Simulation summary

DFT-LDA predicts that Pd substituting for Ru in Ba2RuIrGa6 (Fm-3m) (1 in 4) has a mean density of states in a window of roughly ±0.4 eV centred on E_F of 0.434 states/eV per atom.

vdW-DF2 gives Ga₂HfLa (Cmmm) a mean density of states in a window of roughly ±0.4 eV centred on E_F of 0.913 states/eV per atom.

MVS gives Ga₅Pd (I4/mcm) (+4.5% [110]/[001] shear strain) a mean density of states in a window of roughly ±0.4 eV centred on E_F of 0.237 states/eV per atom.

r2SCAN+D3(BJ)-ATM gives Ta5Mo (C2/m) a mean density of states in a window of roughly ±0.4 eV centred on E_F of 1.047 states/eV per atom.

r²SCAN predicts that Fe₂Rh₅Si (Pbam) has a mean density of states in a window of roughly ±0.4 eV centred on E_F of 0.505 states/eV per atom, an electron spin polarization in an energy window around E_F of 10.65 %, a shear modulus (VRH average) of 105.0 GPa, a VRH Young's modulus of 274.3 GPa, a maximum site-projected spin moment of 3.448 Bohr magnetons and a Poisson's ratio (Hill) of 0.306.

DFT-LDA gives NbSe₅ (Cmcm) (remark: doubtful) a mean density of states in a window of roughly ±0.4 eV centred on E_F of 0.401 states/eV per atom.

HSE06+D3(BJ) gives S₃Sn₂ (C2/m) a mean density of states in a window of roughly ±0.4 eV centred on E_F of 0.224 states/eV per atom.

GGA-PBEsol gives a Cu-on-Co substitution (Cu_Co) in CoIrZn (I4mm) (on 1 of 9 sublattice sites) a mean density of states in a window of roughly ±0.4 eV centred on E_F of 1.038 states/eV per atom, an electron spin polarization in an energy window around E_F of -10.20 % and a maximum site-projected spin moment of 1.012 Bohr magnetons.

r2SCAN+SOC predicts that Sb substituting for S in PtRh2S4 (I41/amd) (1 in 16) has a mean density of states in a window of roughly ±0.4 eV centred on E_F of 0.482 states/eV per atom.

r2SCAN+SOC predicts that N₈Nb₃TiZr₃ (R3̄m) has a mean density of states in a window of roughly ±0.4 eV centred on E_F of 0.354 states/eV per atom.

TPSS gives PdSe2 (Pa-3) (at 6 GPa) a mean density of states in a window of roughly ±0.4 eV centred on E_F of 0.550 states/eV per atom.

r2SCAN+D3(BJ) predicts that 1T-TaS2 (P-3m1) has a mean density of states in a window of roughly ±0.4 eV centred on E_F of 0.459 states/eV per atom and a relative energy vs. the Fmm2 polymorph of 10.92 meV/atom.